Cr3Nb3Si2 (space group R32); MACE-MPA-0 (machine-learned potential); volume of the unit cell (hexagonal axes, 24 atoms): 339.7 Å³
Nb6 Zn7 (space group No. 166); DFT-r2SCAN; volume of the unit cell (hexagonal axes, Z = 3): 602.2 Å³; volume per atom: 15.44 Å³
BiSb (space group R3m); DFT-r2SCAN; volume of the unit cell (hexagonal axes, 6 atoms): 205.2 Å³
VS2H (space group R3m); DFT (LDA); volume of the unit cell (hexagonal axes, Z = 3): 148.7 Å³
Br1 I1 Na2 (space group No. 166); DFT-r2SCAN; volume of the unit cell (hexagonal axes): 356.9 Å³; number of formula units Z: 3
Rh1 Ta5 (space group No. 65); DFT-r2SCAN; volume of the unit cell: 206.1 Å³; number of atoms in the cell: 12
CsCuBr4 (space group I4/mcm); r²SCAN+rVV10; volume of the unit cell (Z = 4): 879.4 Å³; volume per atom: 36.64 Å³
F11 K4 Mn3 (space group No. 6); r²SCAN+U; volume of the unit cell: 286.6 Å³; number of atoms in the cell: 18